Task: estimate the HSE06 result for CsBi₄F₁₃ (I4̄, no. 82).
Answer: theoretical minimum direct band gap 6.69 eV